Computed values

According to r2SCAN meta-GGA, Sc4CuAu3 (R-3m) has a cell volume V (hexagonal axes, 24 atoms) of 452.6 Å³.

At the r2SCAN+rVV10 level, tetragonal AuVTi2 (P4_2/mmc) shows a cell volume V of 125.8 Å³ and a number of formula units Z of 2.

According to r2SCAN meta-GGA, half-Heusler SnInLi (F-43m) has a cell volume V (Z = 4) of 302.5 Å³.

At the PET-MAD-S 1.6+D3(BJ) (machine-learned potential) level, tetragonal AlInLi2Te4 (I-4) shows a cell volume V of 492.1 Å³ and a number of formula units Z of 2.

At the N12 level, orthorhombic Ga2Ag2Te3Se (Fmm2) shows a cell volume V of 921.3 Å³ and a number of formula units Z of 4.

According to r2SCAN meta-GGA, orthorhombic InPd4 (Imma) has a cell volume V (20 atoms) of 319.6 Å³.

At the DFT (PBEsol) level, trigonal In6N5As (P31m) shows a cell volume V of 205.2 Å³, a number of atoms in the cell of 12 and a volume per atom of 17.10 Å³.

According to DFT (PBEsol), NbFeAs (F-43m) has a cell volume V of 178.8 Å³ and a number of formula units Z of 4.